DFT results

calcium strontium titanium oxide Ca$_2$SrTi$_2$O$_7$ (I4/mmm, No. 139) by MACE-MPA-0 (machine-learned potential) -> bulk modulus 154 GPa
C10H10CdCl4N2 (C2/c) by r2SCAN+rVV10 -> shear modulus 8.6 GPa, Young's modulus 23.4 GPa, Poisson ratio 0.35, density 2.21 g/cm³, hydrostatic bulk modulus 23.6 GPa, universal anisotropy index 4.8
As$_2$TeSe$_2$ (C2/m, No. 12) by r2SCAN meta-GGA -> volume 27.6 Å³ per atom
La5NiIn2 (Pbam) by r2SCAN meta-GGA -> colour CIELAB (L*) 79, colour CIELAB (a*) -3, colour CIELAB (b*) 3, colour CIELAB (C*) 4
double perovskite Ba$_2$MnMoO$_6$ (Fm$\bar{3}$m, No. 225) by r2SCAN with spin–orbit coupling -> magnetic anisotropy constant -0.056 MJ/m³, magnetic anisotropy energy -0.048 meV per magnetic atom
DyPt2Si2 (P4/nmm) by r2SCAN meta-GGA -> shear modulus 38.6 GPa, Young's modulus 108 GPa, Poisson ratio 0.39, density 11.8 g/cm³, hydrostatic bulk modulus 168 GPa, universal anisotropy index 4.5
In$_8$AsP$_7$ (F$\bar{4}$3m, No. 216) by r2SCAN+rVV10 -> magnetic moment 0.00 μB per atom
calcium magnesium palladium phosphide CaMgPd$_5$P$_2$ (P4/mmm, No. 123) by r2SCAN meta-GGA -> shear modulus 58.2 GPa, Young's modulus 153 GPa, Poisson ratio 0.31, density 7.71 g/cm³, hydrostatic bulk modulus 136 GPa, universal anisotropy index 0.42
CmCH (C2/m, No. 12) by r2SCAN meta-GGA -> computed band gap with spin-orbit coupling 0.00 eV
P41212 Ti5Si4(101) on Fm-3m Rb2O(110), fit 2 by r2SCAN+rVV10 -> shortest distance across 1.70 Å, interface dipole 3.40 eV
aluminum tungsten oxide AlWO$_4$ (C2/m, No. 12) by r2SCAN+U -> share of the heat-carrying phonons' scattering that is by four-phonon collisions at 300 K by the Boltzmann equation in r2SCAN+U 2.4 %
Ti$_2$ZnN MAX phase, (10$\bar{1}$1) surface, terminated by half a plane of N over Zn by r2SCAN meta-GGA -> tensile surface stress averaged over directions -0.1 N/m
calcium zinc phosphide Ca$_2$Zn$_2$P$_3$ (C2/m, No. 12), electrons by HSE06 with spin–orbit coupling -> highest power factor over relaxation time (300 K) 10 ×10¹⁰ W/(m K² s), highest power factor over relaxation time (600 K) 20 ×10¹⁰ W/(m K² s), highest power factor over relaxation time (900 K) 27 ×10¹⁰ W/(m K² s)
yttrium scandium oxide Y$_3$ScO$_6$ (Cmc2$_1$, No. 36), V$_\text{Y}$ center, 8b (0.2, 0.39, 0.05) by r2SCAN with HSE06 band edges -> unpaired electrons (charge +2) 1, unpaired electrons (charge +1) 0.00, unpaired electrons (charge 0) 1, unpaired electrons (charge -1) 0.00, unpaired electrons (charge -3) 0.00
Ba$_2$P$_7$Br (P2$_1$/m, No. 11), holes by r2SCAN with spin–orbit coupling -> highest power factor over relaxation time (300 K) 13 ×10¹⁰ W/(m K² s), highest power factor over relaxation time (600 K) 27 ×10¹⁰ W/(m K² s), highest power factor over relaxation time (900 K) 33 ×10¹⁰ W/(m K² s)
wurtzite aluminium antimonide (P6$_3$mc, No. 186) by DD-r2SCANH -> computed smallest direct gap 1.736 eV; vs experimental value: AlSb (phase not stated): smallest direct gap = 2.2 eV (77 K)